Simulation summary

monoclinic Cd7Zn24AlPTe31 (Cm, No. 8) by HSEsol => cell volume (128 atoms) 3702 Å³
trigonal TlCr3O8 (P-3, No. 147) by r2SCAN+U => unit-cell volume 177.4 Å³, number of formula units Z 1, volume per atom 14.78 Å³